compound & method & spacing [Å] \\
\hline
Re(0001) on Y2SiO5(001) (X2 oxyorthosilicate structure) & r2SCAN+rVV10 & 1.51 \\
Pd(111)/ε-TaN-type TaN(112̄0) interface & r2SCAN+rVV10 & 1.94 \\
Au(111) on SiO2(100) (rutile structure) & r2SCAN+rVV10 & 3.04 \\
Cu(001)/ZrO2-terminated BaZrO₃(001) interface & r2SCAN+rVV10 & 2.21 \\
Cu(001) on Pb-ended PbTiO3(100) (tetragonal perovskite structure) & r2SCAN+rVV10 & 2.34 \\
Pb(111) on PbWO4(101) (scheelite structure) & r2SCAN+rVV10 & 2.87 \\
Ti(0001)/HfC(110) interface & r2SCAN+rVV10 & 1.35 \\
La(111)/β-gallia-type Ga₂O₃(100) interface & r2SCAN+rVV10 & 2.27 \\
Cu₃Au(111)/SnO₂(110) interface & r2SCAN+rVV10 & 1.66 \\
Pd(001)/β-gallia-type Ga₂O₃(010) interface & r2SCAN+rVV10 & 1.77 \\
Ir(001)/tetragonal zirconia-type HfO₂(001) interface & r2SCAN+rVV10 & 1.67 \\
Mo(110)/tetragonal zirconia-type HfO₂(101) interface & r2SCAN+rVV10 & 1.34 \\